Calculated properties

## CaSc2HfO6 (space group R3)
r2SCAN results
elastic constant (C15): 8.5 GPa